When Pb4InAc2Li3 [No. 115] is calculated with r²SCAN, the partial DOS of Ac 6d states at E_F per eV and Ac atom is 0.17, the partial DOS of Ac 5f states at E_F per eV and Ac atom is 0.040, the partial DOS of In 5s states at E_F per eV and In atom is 0.009, the partial DOS of In 5p states at E_F per eV and In atom is 0.023, the partial DOS of Pb 6s states at E_F per eV and Pb atom is 0.014 and the partial DOS of Pb 6p states at E_F per eV and Pb atom is 0.18.
We ran r2SCAN+U on Mn2AgNaCl6 [No. 146] and found that its formation energy is -1.51 eV per atom.
When SnMg3Cs2P4 [No. 72] is calculated with r2SCAN+rVV10, the net magnetic moment μ is 0.00 μ_B/atom.
When the (010) face of SnAu2Ba2 [No. 71] (12.8 Å thick film) is calculated with r²SCAN, the average DOS within approximately ±0.2 eV of the Fermi level is 0.350 states/eV per atom.
When Al7InMn3SrTe16 [No. 1] is calculated with r²SCAN, the atomic volume is 33.6 Å³/atom.
We ran r2SCAN+rVV10 shifted to the HSE06 gap on GaLiI3 [No. 11] and found that its absorption threshold for vertical transitions at α = 1 μm⁻¹ is 3.31 eV, its computed absorption onset relative to the band gap is 0.06 eV, its absorption threshold for vertical transitions at α = 10 μm⁻¹ is 3.47 eV, its direct contribution to the absorption coefficient at 589 nm is 0.00 per μm and its limiting efficiency of a 0.5-micrometre-thick solar cell based on the direct absorption spectrum is 2.1 %.
We ran PBEsol on HSE06 bands+SOC on p-type carriers in geikielite (TiMgO3) [No. 148] (remark: At their thermal speed the carriers would travel less than 0.5 nm between collisions, so transport in bands, which the calculation assumes, doesn't hold) and found that its 300 K effective mass for conductivity in the a direction is 3.6 m_e and its conductivity effective mass m*_σ along c (T = 300 K) is 4.5 m_e.
We ran MACE-MPA-0+D3(BJ) (machine-learned potential) on ScSBr [No. 12] and found that its lowest optical phonon frequency at Γ (imaginary shown as negative) is 44.84 cm⁻¹.
We ran optB86b-vdW on C16H22Br6F2Sb2Sn [No. 2] (remark: doubtful: it includes the strain energy of another functional's geometry) and found that its formation energy is -0.21 eV per atom.
When the (331) surface of Co2FeGa [Fm-3m] is calculated with r²SCAN, the specific surface energy is 2.45 J/m^2.
We ran r2SCAN+U on alpha-Cr2CaO4 (for T = 600 K) and found that its v_median of heat carriers along the axis of largest κ is 3.6 km s⁻¹ and its median τ_ph (heat carriers, highest-κ direction) is 4.4 ps.
We ran r²SCAN on Ca2BiInO6 [P21/c] and found that its shortest Bi–O distance is 2.10 Å, its shortest In–O distance is 2.15 Å and its shortest Ca–O distance is 2.33 Å.